Computed values

Within r2SCAN+rVV10, CsSbCl$_6$ (C2/c, #15) is found to have a B/G ratio of 1.79, a longitudinal wave velocity of 2.69 km/s, a transverse acoustic velocity of 1.52 km/s, a mean sound speed of 1.69 km/s, a θ$_D$ of 164 K and an amorphous limit of the lattice thermal conductivity of 0.34 W/(m K).
lanthanum yttrium telluride (LaYTe$_6$) (Amm2, #38) was studied in r2SCAN+rVV10 (remark: metallic, and in good metals electrons carry most of the heat), where its B/G ratio equals 1.80, its longitudinal wave velocity equals 3.42 km/s, its transverse acoustic velocity equals 1.93 km/s, its mean sound speed equals 2.15 km/s, its θ$_D$ equals 203 K and its amorphous limit of the lattice thermal conductivity equals 0.41 W/(m K).
Within DFT (r2SCAN), intermetallic Ca$_2$MgRh$_4$Ga$_3$ (P$\bar{4}$m2, #115) (remark: metallic, and in good metals electrons carry most of the heat) is found to have a B/G ratio of 3.36, a longitudinal wave velocity of 4.72 km/s, a transverse acoustic velocity of 2.18 km/s, a mean sound speed of 2.45 km/s, a θ$_D$ of 277 K and an amorphous limit of the lattice thermal conductivity of 0.73 W/(m K).
aluminum titanium oxide (Al$_2$TiO$_5$) (Cmc2$_1$, #36) was studied in DFT (r2SCAN), where its B/G ratio equals 2.06, its longitudinal wave velocity equals 9.68 km/s, its transverse acoustic velocity equals 5.25 km/s, its mean sound speed equals 5.86 km/s, its θ$_D$ equals 805 K and its amorphous limit of the lattice thermal conductivity equals 2.4 W/(m K).